DFT results

According to DFT (r2SCAN), holmium(III) nitride (#225) (600 K) has a frequency at 50% cumulative lattice thermal conductivity for 100 nm grains of 126 1/cm and a frequency at 90% cumulative lattice thermal conductivity for 100 nm grains of 360 1/cm. According to r²SCAN+rVV10, SmSI (#166) (300 K) has a frequency at 50% cumulative lattice thermal conductivity for 100 nm grains of 45 1/cm and a frequency at 90% cumulative lattice thermal conductivity for 100 nm grains of 107 1/cm. At the DFT (r2SCAN) level, PdAlCr4S8 (#119) (600 K) shows a frequency at 50% cumulative lattice thermal conductivity for 100 nm grains of 69 1/cm and a frequency at 90% cumulative lattice thermal conductivity for 100 nm grains of 196 1/cm. According to r²SCAN+rVV10, BaSn2S5 (Pccn) (at 600 K) has a frequency at 50% cumulative lattice thermal conductivity for 100 nm grains of 38 1/cm and a frequency at 90% cumulative lattice thermal conductivity for 100 nm grains of 141 1/cm. According to r²SCAN+U, Ca2CoF6 (#14) (300 K) has a frequency at 50% cumulative lattice thermal conductivity for 100 nm grains of 64 1/cm and a frequency at 90% cumulative lattice thermal conductivity for 100 nm grains of 266 1/cm. At the DFT (r2SCAN) level, Mg3ZnO4 (R-3m) (at 600 K) shows a frequency at 50% cumulative lattice thermal conductivity for 100 nm grains of 236 1/cm and a frequency at 90% cumulative lattice thermal conductivity for 100 nm grains of 439 1/cm. At the DFT (r2SCAN) level, Ca8PtN4 (F-43m) (at 300 K) shows a frequency at 50% cumulative lattice thermal conductivity for 100 nm grains of 94 1/cm and a frequency at 90% cumulative lattice thermal conductivity for 100 nm grains of 226 1/cm. At the DFT (r2SCAN) level, calcium magnesium dioxide (#59) (300 K) shows a frequency at 50% cumulative lattice thermal conductivity for 100 nm grains of 207 1/cm and a frequency at 90% cumulative lattice thermal conductivity for 100 nm grains of 407 1/cm.